Crystal & Symmetry & Method & Energy above hull [meV/atom] & Cohesive energy [eV/atom] & Density [g/cm³] & Formation energy with spin-orbit coupling [eV/atom] \\
\hline
trigonal Li$_2$ThSb$_2$ & P-3m1 & r2SCAN+rVV10 & 10 & 3.94 & 6.07 & -0.903 \\